tetragonal NbZr4C4 [I4/m] was studied in PBEsol, where its volume of the conventional unit cell (Z = 2) equals 247.0 Å³.
Within PBEsol, rhombohedral TiBaH4 [R-3m] is found to have a cell volume V (hexagonal axes, 18 atoms) of 201.8 Å³.
Within rev-vdW-DF2, orthorhombic Cd2PbSe3 [Imm2] is found to have a unit cell volume (Z = 2) of 395.9 Å³.
tetragonal Zn2Cd2CuNi [P4mm] was studied in r2SCAN+rVV10, where its unit-cell volume equals 88.14 Å³, its number of atoms in the cell equals 6 and its volume per atom equals 14.69 Å³.